DFT results

Li2Ba6Pb3(P4O13)2(P2O7)2 (P-1) was studied in r²SCAN, where its cell volume V equals 904.7 Å³, its number of atoms in the cell equals 63 and its volume per atom equals 14.36 Å³.
rhombohedral InCrB<sub>2</sub>O<sub>6</sub> (No. 148) was studied in r2SCAN+U, where its unit cell volume (hexagonal axes) equals 286.5 Å³ and its number of atoms in the cell equals 30.
Within PBE+D3(BJ), trigonal WSSe (No. 156) is found to have a volume of the conventional unit cell (12 atoms) of 223.0 Å³.
orthorhombic HfLiNO (No. 59) was studied in SevenNet-l3i5 (machine-learned potential), where its unit cell volume (Z = 2) equals 87.02 Å³ and its volume per atom equals 10.88 Å³.
Within r2SCAN+SOC, tetragonal ScYGe (No. 129) is found to have a unit cell volume (Z = 2) of 139.1 Å³.
monoclinic GaAgCa<sub>2</sub>N (No. 11) was studied in r²SCAN, where its cell volume equals 197.0 Å³ and its number of atoms in the cell equals 10.
monoclinic MgLa<sub>2</sub>SiS<sub>6</sub> (No. 14) was studied in GGA-PBE, where its unit cell volume (20 atoms) equals 423.8 Å³.
orthorhombic Br<sub>3</sub>F (No. 36) was studied in PBEsol+D3, where its cell volume V (16 atoms) equals 404.4 Å³.
monoclinic ordered Mg<sub>0.5</sub>Cd<sub>0.5</sub>Se<sub>0.5</sub>S<sub>0.5</sub> (No. 8) was studied in GGA-PBEsol, where its cell volume equals 405.1 Å³ and its number of atoms in the cell equals 16.
A15 AuNb<sub>3</sub> was studied in GGA-PBEsol, where its cell volume equals 138.6 Å³ and its number of formula units Z equals 2.
tetragonal GaFe<sub>3</sub>Si<sub>2</sub> (No. 123) was studied in GGA-PBEsol, where its cell volume (6 atoms) equals 63.71 Å³.
Within r²SCAN, half-Heusler HfIrSb (F-43m) is found to have a unit cell volume of 249.2 Å³ and a number of formula units Z of 4.